First-principles data

Within PET-OMAD-S (machine-learned potential), TiTaSi4 [F222] is found to have a unit-cell volume (24 atoms) of 338.0 Å³.
Within PET-OMat-S (machine-learned potential), tetragonal Ag3NbO4 [No. 121] is found to have a unit-cell volume (16 atoms) of 272.3 Å³ and a volume per atom of 17.02 Å³.
Within r2SCAN, triclinic TlSr2LaHf2Zr2O12 [No. 1] is found to have a cell volume of 278.6 Å³ and a number of atoms in the cell of 20.
NaCl-type BaS was studied in PBE, where its unit cell volume (Z = 4) equals 265.4 Å³.
Within PBEsol, Ta3Co [P4/mmm] is found to have a volume of the conventional unit cell of 63.03 Å³, a number of formula units Z of 1 and a volume per atom of 15.76 Å³.
Within LAK, tetragonal In7N2P5 [No. 119] is found to have a conventional cell volume of 652.9 Å³, a number of atoms in the cell of 28 and a volume per atom of 23.32 Å³.
CoPd3Fe3 [R3m] was studied in PBEsol, where its volume of the unit cell (hexagonal axes) equals 270.3 Å³ and its number of atoms in the cell equals 21.
Within MACE-MPA-0 (machine-learned potential), tetragonal ordered BaHf0.5Zr0.5As2 [No. 99] is found to have a unit cell volume (8 atoms) of 251.2 Å³.
Within r2SCAN, BiCuSCl2 [Cmcm] is found to have a unit cell volume (20 atoms) of 438.8 Å³.
Within r²SCAN+U, monoclinic FeO [No. 15] is found to have a cell volume V (16 atoms) of 164.6 Å³ and a volume per atom of 10.29 Å³.
cubic La4PoTe3 [No. 221] was studied in PBEsol, where its unit cell volume (Z = 1) equals 265.8 Å³.
Within PBEsol, orthorhombic TbSeO3Cl [No. 62] is found to have a unit cell volume of 442.3 Å³, a number of formula units Z of 4 and a volume per atom of 18.43 Å³.
Within r2SCAN, K2Ba3Ta2Re2O13 [Cmcm] is found to have a cell volume of 1214 Å³ and a number of atoms in the cell of 88.
orthorhombic MoCr5 [No. 65] was studied in r2SCAN, where its unit cell volume (Z = 2) equals 144.5 Å³ and its volume per atom equals 12.04 Å³.
Within PBE, monoclinic Cs2HfSe3 [No. 12] is found to have a unit cell volume (Z = 4) of 1038 Å³.
Within rSCAN, L12 FePt3 [No. 221] (remark: not the ground state) is found to have a cell volume of 58.91 Å³ and a number of atoms in the cell of 4.